First-principles data

Crystal & Symmetry & Method & Result \\
\hline
double perovskite Ba$_2$LuTaO$_6$ & - & hybrid DFT (HSE06) & cell volume (40 atoms) 589.2 Å³ \\
TiZrGeSi3 & C222 & PET-MAD-S 1.6 (machine-learned potential) & cell volume 378.7 Å³; number of formula units Z 4 \\
SiOS$_3$ & P3$_1$ & r2SCAN+rVV10 & cell volume (Z = 3) 348.6 Å³ \\
SnZnSe2 & R-3m & PET-OMat-S (machine-learned potential) & cell volume (hexagonal axes) 281.6 Å³; number of atoms in the cell 12 \\
Li2CdPb & Fm-3m & DFT-PBEsol & cell volume (16 atoms) 305.7 Å³ \\
AlN & F$\bar{4}$3m & B3LYP & cell volume (Z = 4) 84.32 Å³ \\
AgInS$_2$ & R$\bar{3}$m & hybrid DFT (HSE06) & cell volume (hexagonal axes, Z = 3) 240.7 Å³ \\
OsGe & P2$_1$3 & DFT (r2SCAN) & cell volume (Z = 4) 118.0 Å³ \\
LiCuGa$_2$Te$_4$ & I$\bar{4}$ & r2SCAN+rVV10 & cell volume 447.4 Å³; number of atoms in the cell 16; volume per atom 27.96 Å³ \\
V$_2$O$_3$ & Ibca & DFT (r2SCAN) & cell volume (80 atoms) 821.6 Å³ \\
Ba4Sr4Ca4H5F19 & P-42m & hybrid DFT (HSE06) & cell volume (Z = 1) 599.4 Å³; volume per atom 16.65 Å³ \\
fcc Au & - & DFT-PBE & cell volume (4 atoms) 72.78 Å³ \\
Ni6GeSi2 & P-62m & DFT (r2SCAN) & cell volume (9 atoms) 99.36 Å³ \\
Cr$_2$AlC MAX phase & - & DFT-PBE & cell volume (8 atoms) 89.28 Å³ \\
Sc$_3$PtAu$_2$ & P4/mmm & DFT-PBEsol & cell volume (Z = 1) 110.1 Å³ \\
Ca$_3$MgC & Pm$\bar{3}$m & hybrid DFT (HSE06) & cell volume 138.6 Å³; number of formula units Z 1; volume per atom 27.73 Å³ \\